Crystal  Space group  Theory  Result
hexagonal mercury cadmium sulfide (HgCdS₂)  P6₃mc  LDA  unit cell volume 197.4 Å³; number of formula units Z 2
trigonal copper tin sulfide (CuSn₃S₈)  P3̄m1  PBEsol  unit cell volume (12 atoms) 238.8 Å³; volume per atom 19.90 Å³
triclinic iridium vanadium selenide (IrV₂Se₆)  P1̄  r2SCAN+rVV10  unit cell volume 375.3 Å³; number of atoms in the cell 18
orthorhombic radium zinc telluride (RaZnTe₂)  Cmc2₁  r²SCAN  unit cell volume 582.2 Å³; number of atoms in the cell 16; volume per atom 36.39 Å³
hexagonal Ni-Sn compound NiSn  P6₃/mmc  r²SCAN  unit cell volume 67.99 Å³; number of formula units Z 2; volume per atom 17.00 Å³
rhombohedral magnesium zirconium nitride (MgZrN₂)  R3̄m  r²SCAN  unit cell volume (hexagonal axes) 137.6 Å³; number of formula units Z 3; volume per atom 11.47 Å³
scheelite-type BaMoO₄  -  PET-OMAD-S (machine-learned potential)  unit cell volume 394.8 Å³; number of atoms in the cell 24; volume per atom 16.45 Å³
orthorhombic PbAlO(BO₃)  Pnma  PBEsol, at 300 K with vibrations, on the crystal relaxed again in that  unit cell volume 326.5 Å³; number of atoms in the cell 28; volume per atom 11.66 Å³
monoclinic Ga-Sn compound Ga₃Sn  Cm  PET-OMat-S (machine-learned potential)  unit cell volume 184.8 Å³; number of formula units Z 2; volume per atom 23.09 Å³
tondiite Cu₃Mg(OH)₆Cl₂  -  r²SCAN  unit cell volume (hexagonal axes) 563.8 Å³; number of formula units Z 3
NaSbF6  P21/c  r²SCAN  unit cell volume (16 atoms) 255.4 Å³; volume per atom 15.96 Å³
orthorhombic Ti-Ta-Ni-Pt compound TiTaNi₅Pt  Pmm2  PET-OMat-S (machine-learned potential)  unit cell volume (Z = 1) 101.5 Å³
cubic Ca-Y-Zn compound CaYZn₄  F4̄3m  PET-OMat-S (machine-learned potential)  unit cell volume (24 atoms) 472.5 Å³
Nb4Ti4Ru4Al3Ga  P-43m  r²SCAN  unit cell volume (16 atoms) 249.4 Å³
rhombohedral Sr-Ag-Zn-Ga compound SrAgZnGa  R3m  PBEsol  unit cell volume (hexagonal axes, 12 atoms) 277.2 Å³
monoclinic barium titanium thallium oxide (BaTi₂TlO₆)  Cm  SevenNet-l3i5 (machine-learned potential)  unit cell volume 330.4 Å³; number of atoms in the cell 20; volume per atom 16.52 Å³